Simulation summary

formula; symmetry; case; method; remark; result; experimental value
FeSb2O6; P42/mnm; -; r2SCAN; -; states at Fermi level with spin-orbit coupling 0.17 per eV per atom; -
In6Ag6Ca; Immm; -; r2SCAN; -; "colour CIELAB (L*) 88; colour CIELAB (a*) 0.00; colour CIELAB (b*) 2; colour CIELAB (C*) 2"; -
BaSrGa2Al2; P4mm; -; rMS-RPBEl; -; calculated band gap 0.00 eV; -
IrRu5V4; C2/m; -; r2SCAN; -; bulk modulus 284 GPa; -
NpPtCs2O6; I4/mmm; -; r2SCAN; -; "field gradient Vzz (Cs) 1.64 ×10²¹ V/m²; field gradient's asymmetry (Cs) 0.52; quadrupole coupling size (Cs) 0.136 MHz; highest NQR line (Cs) 0.028 MHz"; -
TiSrGe2O7; C2; -; r2SCAN; -; "switching barrier upper bound 352 meV/atom; ideal switching field upper bound 102 MV/cm; non-polar reference's energy above the crystal 352 meV/atom"; -
GaCo3Mg2; R-3m; -; r2SCAN; -; "site moments (Mg) -0.08 μB; site moments (Co) 1.63 μB"; -
Ru6TiSc5; Immm; -; r2SCAN; -; "absorption of a small sphere in water (400 to 700 nm) 12 μm²/μm³; absorption of a small sphere in water (700 to 1350 nm) 10 μm²/μm³"; -
HgBaS2; Pmc2_1; -; r2SCAN+rVV10 and r2SCAN; -; "elastic constant (C44) 26.5 GPa; elastic constant (C55) 16.1 GPa; elastic constant (C66) 19.0 GPa"; -
Os14Ta38C33; P-3; -; PBEsol; -; "density 16.31 g/cm³; energy above competing phases 49 meV/atom; states at Fermi level 0.34 per eV per atom"; -
La3Y2Sb3; P63/mcm; -; r2SCAN+rVV10; -; "field gradient Vzz (La) -7.32 ×10²¹ V/m²; field gradient's asymmetry (La) 0.27; quadrupole coupling size (La) 36.5 MHz; highest NQR line (La) 7.76 MHz; field gradient Vzz (Y) 2.03 ×10²¹ V/m²; field gradient's asymmetry (Y) 0.08"; -
MnFe6Pt; Pmm2; -; PBEsol; -; volume 11.7 Å³ per atom; -
InBi3; C222; -; r2SCAN+rVV10; -; "mean Bader basin volume (In) 26.6 Å³; mean Bader basin volume (Bi) 32.7 Å³"; -
MoCrLaO6; P-31c; -; r2SCAN+U; -; "electrons per atom (filled shells, La 5d) 1.0; band centre from the valence band top (filled shells, La 5d) -3.95 eV; electrons per atom (filled shells, La 4f) 0.2; band centre from the valence band top (filled shells, La 4f) -2.80 eV; electrons per atom (filled shells, Cr 3d) 4.1; band centre from the valence band top (filled shells, Cr 3d) -2.15 eV"; -
Fe2BaO4; P6_3; -; r2SCAN; -; calculated band gap 2.60 eV; -
Al3CuCe; I4mm; (112) surface, Cu-terminated, with CeAl2 beneath and, on the other side, Al-terminated, with CeAl2 beneath; r2SCAN; -; "mean surface energy 1.35 J/m²; mean tensile surface stress averaged over directions 0.7 N/m"; -
NaFe2F6; P42nm; -; r2SCAN+U shifted to the HSE06 gap; -; "refractive index at long wavelengths 1.53; electronic permittivity 2.35; refractive index at 589 nm 1.56; birefringence at long wavelengths 0.014; birefringence at 589 nm 0.014; onset of direct absorption at 1 per μm 3.87 eV"; -
Cr2O3; R-3c; oxygen 1s core state; HSE06; -; binding energy from the valence band top 527.34 eV; -
HfBaS3; P4/mbm; -; r2SCAN; -; mean electron mass 0.31 electron masses; -
C21H14N2O; P2_1; -; r2SCAN+rVV10; -; energy of formation -0.05 eV per atom; -
ZnAu4Mg2Ca; R-3m; -; r2SCAN; -; "elastic constant (C11) 130 GPa; elastic constant (C12) 57.3 GPa; elastic constant (C13) 52.2 GPa; elastic constant (C33) 63.8 GPa; elastic constant (C44) 17.0 GPa; elastic constant (C14) -13.6 GPa"; -
CuGd3O6; P-1; -; r2SCAN; -; "hole mass (along b) 0.83 m_e; hole mass (at 3° from the normal to the bc plane) 12 m_e; hole mass (at 3° from c) 20 m_e"; -
InAg2KF6; P2_1/c; -; r2SCAN; -; "electron density of states mass 0.52 m_e; effective density of conduction states at 300 K 9.3e+18 per cm³; distance to the next conduction band 2.06 eV; hole mass 10 m_e; hole density of states mass 13 m_e; effective density of valence states at 300 K 1.2e+21 per cm³"; -
Sn5Sb4As; I4/mmm; -; r2SCAN+rVV10; -; energy of formation -0.01 eV per atom; -
BiAuRb2; Cmcm; -; HSE06; -; calculated band gap 1.28 eV; -
Zn2CaAs2; P-3m1; vacancy on the Ca sublattice; r2SCAN with HSE06 band edges; -; "transition level above valence band (0/-1) 0.01 eV; transition level below conduction band (0/-1) 1.27 eV; transition level above valence band (-1/-2) 0.06 eV; transition level below conduction band (-1/-2) 1.22 eV"; -
BaAgMnCl6; P-31c; -; r2SCAN+U+rVV10; -; volume 25.7 Å³ per atom; -
rutile GeO2; P4_2/mnm; pair made of an As atom occupying a Ge lattice site and a F atom occupying an O lattice site; HSE06; shallow levels aren't counted; "highest stable charge 2 e; lowest stable charge 0 e"; -
Pa-3 magnesium ditelluride (110) on P-4m2 AlInP2(100) [zincblende (110)]; -; -; r2SCAN+rVV10 with HSE06 band edges; -; "valence offset (film less substrate) 0.15 eV; conduction offset (film less substrate) -0.29 eV"; -
zinc-blende InAs; F-43m; -; r2SCAN+rVV10; -; "shear modulus 29 GPa; Young's modulus 74 GPa"; shear modulus 28 GPa, Young's modulus 76 GPa (polycrystal)
Fe6Ge2C; P4/mmm; -; r2SCAN; -; "field gradient Vzz (Ge) 1.76 ×10²¹ V/m²; field gradient's asymmetry (Ge) 0.00; quadrupole coupling size (Ge) 8.35 MHz; highest NQR line (Ge) 1.39 MHz; field gradient Vzz (C) -0.46 ×10²¹ V/m²; field gradient's asymmetry (C) 0.00"; -
Al3Zr2Ge; Pmm2; -; r2SCAN; -; energy of formation -0.41 eV per atom; -